Calculations on indium aluminum nitride (InAl3N4) (Cm, No. 8) with r²SCAN yield a unit cell volume of 185.9 Å³ and a number of formula units Z of 2. Calculations on NbW6Mo5 (Immm) with r²SCAN yield a unit cell volume of 382.3 Å³, a number of atoms in the cell of 24 and a volume per atom of 15.93 Å³.